First-principles data

Within MACE-MPA-0+D3(BJ) (machine-learned potential), YInCO (space group P63mc) is found to have a unit cell volume (8 atoms) of 128.8 Å³.

MnIrKAs2 (space group I-4m2, tetragonal) was studied in DFT-PBEsol, where its volume of the unit cell equals 204.8 Å³ and its number of atoms in the cell equals 10.